Computed values

* C15H11N3O4S (#4): r2SCAN+rVV10 avg. Bader charge (C) 0.10 e, avg. Bader charge (H) 0.13 e, avg. Bader charge (O) -0.94 e, avg. Bader charge (N) -0.78 e, avg. Bader charge (S) 3.19 e
* Pt3Sb (Cmmm): r2SCAN meta-GGA avg. Bader charge (Pt) -0.34 e, avg. Bader charge (Sb) 1.01 e
* B4 Li6 O12 Zn3 (#2): r2SCAN meta-GGA avg. Bader charge (Li) 0.90 e, avg. Bader charge (Zn) 1.32 e, avg. Bader charge (B) 2.41 e, avg. Bader charge (O) -1.58 e
* Cs1 I3 Ni1 (#194): r2SCAN+U+rVV10 avg. Bader charge (Cs) 0.84 e, avg. Bader charge (Ni) 0.81 e, avg. Bader charge (I) -0.55 e
* Cd2 Cs1 F6 Rb1 (#123): r2SCAN meta-GGA avg. Bader charge (Cs) 0.92 e, avg. Bader charge (Rb) 0.91 e, avg. Bader charge (Cd) 1.49 e, avg. Bader charge (F) -0.80 e
* Ga2 Ni3 Sr1 (#191): r2SCAN meta-GGA avg. Bader charge (Sr) 1.32 e, avg. Bader charge (Ni) -0.44 e, avg. Bader charge (Ga) 0.00 e
* Rb2UBrCl6 (P1): r2SCAN+U avg. Bader charge (Rb) 0.89 e, avg. Bader charge (U) 2.53 e, avg. Bader charge (Br) -0.81 e, avg. Bader charge (Cl) -0.58 e
* Co3 Mg3 Si8 (#216): r2SCAN meta-GGA avg. Bader charge (Mg) 1.57 e, avg. Bader charge (Co) -1.13 e, avg. Bader charge (Si) -0.15 e